Computed values

Task: estimate the DFT (r2SCAN) result for Nb6Si5 (space group Ibam).
Answer: shear modulus 116 GPa, Young's modulus 290 GPa, Poisson ratio 0.25, density 6.71 g/cm³, hydrostatic bulk modulus 196 GPa and universal anisotropy index 0.10

Task: estimate the DFT (r2SCAN) result for Lu₂BeSi (space group P2₁/m) (treated as non-magnetic).
Answer: shear modulus 60 GPa and Young's modulus 145 GPa

Q: What does DFT (r2SCAN) give for GaHf₃N₂ (space group P6₃/mmc)?
A: The shear modulus is 130 GPa, the Young's modulus is 320 GPa, the Poisson ratio is 0.23, the density is 12.4 g/cm³, the hydrostatic bulk modulus is 197 GPa and the universal anisotropy index is 0.08.

Q: What does r²SCAN+rVV10 give for Ag₂Al₂Te₃S (space group C2)?
A: The shear modulus is 17 GPa and the Young's modulus is 46 GPa.

Task: estimate the DFT (r2SCAN) result for Mg₂AgAu₄In (space group R3̄m).
Answer: shear modulus 17.0 GPa, Young's modulus 48.4 GPa, Poisson ratio 0.42, density 12.2 g/cm³, hydrostatic bulk modulus 104 GPa and universal anisotropy index 41

Task: estimate the r²SCAN+rVV10 result for C₁₈H₂₆Lu₂N₂O₂₀ (space group P1̄).
Answer: shear modulus 8.6 GPa, Young's modulus 22.3 GPa, Poisson ratio 0.29, density 2.40 g/cm³, hydrostatic bulk modulus 12.0 GPa and universal anisotropy index 6.5

Task: estimate the DFT (r2SCAN) result for Cd₂Sn₃O₈ (space group P4₃32).
Answer: shear modulus 31 GPa and Young's modulus 85 GPa

Task: estimate the DFT (r2SCAN) result for MoNiRh₂ (space group Pmmn).
Answer: shear modulus 109 GPa, Young's modulus 290 GPa, Poisson ratio 0.33, density 11.3 g/cm³, hydrostatic bulk modulus 278 GPa and universal anisotropy index 0.19

Task: estimate the r²SCAN+rVV10 result for ZnGa₂Te₂S₂ (space group P1).
Answer: shear modulus 26.3 GPa, Young's modulus 65.9 GPa, Poisson ratio 0.25, density 4.92 g/cm³, hydrostatic bulk modulus 43.6 GPa and universal anisotropy index 1.3

Task: estimate the DFT (r2SCAN) result for Mo₃Zn₃N (space group Fd3̄m).
Answer: shear modulus 124 GPa, Young's modulus 316 GPa, Poisson ratio 0.27, density 9.28 g/cm³, hydrostatic bulk modulus 233 GPa and universal anisotropy index 0.00

Task: estimate the DFT (r2SCAN) result for KYb(BH4)4 (space group C2/c).
Answer: shear modulus 3.4 GPa, Young's modulus 8.6 GPa, Poisson ratio 0.26, density 1.82 g/cm³, hydrostatic bulk modulus 5.9 GPa and universal anisotropy index 0.95

Task: estimate the r²SCAN+rVV10 result for CuInSiTe₄ (space group I4̄).
Answer: shear modulus 18 GPa and Young's modulus 46 GPa

Q: What does DFT (r2SCAN) give for YPdGa2Al4 (space group P4/mmm)?
A: The shear modulus is 53.0 GPa, the Young's modulus is 135 GPa, the Poisson ratio is 0.27, the density is 5.08 g/cm³, the hydrostatic bulk modulus is 99.8 GPa and the universal anisotropy index is 0.42.

Task: estimate the r²SCAN+U result for K2CrOF5 (space group Cmcm).
Answer: shear modulus 10.3 GPa, Young's modulus 26.8 GPa, Poisson ratio 0.31, density 2.97 g/cm³, hydrostatic bulk modulus 22.7 GPa and universal anisotropy index 0.23

Task: estimate the DFT (r2SCAN) result for ZnC₂O₄ (space group P2₁/c).
Answer: shear modulus 35.2 GPa, Young's modulus 87.0 GPa, Poisson ratio 0.24, density 3.50 g/cm³, hydrostatic bulk modulus 39.9 GPa and universal anisotropy index 3.5

Task: estimate the DFT (r2SCAN) result for Mn₄FeZnN₂ (space group P6̄m2).
Answer: shear modulus 86.9 GPa, Young's modulus 205 GPa, Poisson ratio 0.18, density 6.74 g/cm³, hydrostatic bulk modulus 107 GPa and universal anisotropy index 0.01

Task: estimate the r²SCAN+rVV10 result for Sr2CaIn2Bi4 (space group C2/m).
Answer: shear modulus 10.5 GPa, Young's modulus 27.9 GPa, Poisson ratio 0.33, density 7.19 g/cm³, hydrostatic bulk modulus 22.8 GPa and universal anisotropy index 5.0

Q: What does DFT (r2SCAN) give for NbAl₅ (space group P6₃22)?
A: The shear modulus is 53.1 GPa, the Young's modulus is 139 GPa, the Poisson ratio is 0.30, the density is 3.93 g/cm³, the hydrostatic bulk modulus is 117 GPa and the universal anisotropy index is 0.67.

Q: What does DFT (r2SCAN) give for CaTi₂O₅ (space group Cmcm)?
A: The shear modulus is 67 GPa and the Young's modulus is 178 GPa.

Task: estimate the r²SCAN+rVV10 result for B3 BeTe.
Answer: shear modulus 43 GPa and Young's modulus 104 GPa

Task: estimate the DFT (r2SCAN) result for SrTiF₆ (space group Fm3̄m).
Answer: shear modulus 19.8 GPa, Young's modulus 52.9 GPa, Poisson ratio 0.34, density 2.63 g/cm³, hydrostatic bulk modulus 53.5 GPa and universal anisotropy index 11

Task: estimate the DFT (r2SCAN) result for ScAl2 (space group P63/mmc).
Answer: shear modulus 73.6 GPa, Young's modulus 175 GPa, Poisson ratio 0.19, density 3.05 g/cm³, hydrostatic bulk modulus 94.8 GPa and universal anisotropy index 0.05
Experiment gives ScAl2 (Fd-3m) a density of 3.017 g/cm³ (X-ray density).

Q: What does DFT (r2SCAN) give for Zn2InGaO5 (space group P63/mmc)?
A: The shear modulus is 56.8 GPa, the Young's modulus is 154 GPa, the Poisson ratio is 0.35, the density is 6.22 g/cm³, the hydrostatic bulk modulus is 173 GPa and the universal anisotropy index is 0.09.

Task: estimate the DFT (r2SCAN) result for Mn₂CoIn (space group Imm2).
Answer: shear modulus 59.9 GPa, Young's modulus 150 GPa, Poisson ratio 0.25, density 7.78 g/cm³, hydrostatic bulk modulus 99.0 GPa and universal anisotropy index 2.7